According to r2SCAN, AuBS$_2$ [Cc] has a net magnetisation of 0.00 μB per formula unit.
According to HSE06, HfVSeTe$_3$ [Pm] (remark: another spin order may be lower) has a total magnetic moment per formula unit of 1.51 μB.
According to PBEsol, Mn$_2$FeAl [P4/mmm] (remark: another spin order may be lower) has a total magnetic moment per formula unit of 5.35 μB.
According to r2SCAN, Eu$_2$HfO$_5$ [Imm2] has a net moment of 12.0 μB/formula unit.